Computed values

Compound & Symmetry & Theory & Drude plasma frequency [eV] & vF,rms [×10⁵ m/s] & ρ·λ [×10⁻¹⁶ Ω m²] & ωp,min [eV] & Maximum Drude plasma frequency [eV] & Best-axis ρλ [×10⁻¹⁶ Ω m²] \\
\hline
Pd3CuGa2 & Ibam & r2SCAN & 5.18 & 7.50 & 14.4 & 4.78 & 5.42 & 13.7 \\
NiTi3S6 & P-31c & r2SCAN & 1.98 & 2.49 & 33.3 & 1.77 & 2.07 & 31.3 \\
Ba4Au2In & Cmmm & r2SCAN & 2.86 & 3.72 & 24.6 & 2.51 & 3.21 & 21.6 \\
UNi2Ge2 & I4/mmm & r2SCAN & 3.41 & 3.67 & 16.5 & 2.68 & 3.73 & 13.4 \\